Computed values

Formula; Space group; Functional; Result
Mg1 Na2 S2; Ibam, #72; r2SCAN meta-GGA; "formation energy relative to the convex hull 27 meV atom⁻¹; cohesive energy Ec 3.37 eV per atom; calculated density 1.99 g/cm^3"
Au3 Ge1; Pmm2, #25; r2SCAN meta-GGA; "L* 86; a* 0.00; CIELAB b* 8; metric chroma C*ab 8"